Simulation summary

| compound | symmetry | theory | result |
|---|---|---|---|
| cubic Sc₂OsPt | Fm3̄m | r2SCAN | magnetic moment 0.00 μB per atom |
| MnCuAu2 | Fm-3m | r2SCAN | states at the Fermi level 0.30 per eV per atom |
| hexagonal YbPdIn | P6̄2m | r2SCAN | electrons per atom (filled shells, Yb 5d) 1.8; band centre from the Fermi level (filled shells, Yb 5d) -2.98 eV; electrons per atom (filled shells, Yb 4f) 13.7; band centre from the Fermi level (filled shells, Yb 4f) -0.34 eV; electrons per atom (filled shells, Pd 4d) 9.3; band centre from the Fermi level (filled shells, Pd 4d) -3.25 eV |
| tetragonal LaTaAsO | P4/nmm | r2SCAN | spin polarisation at Fermi level 7 % |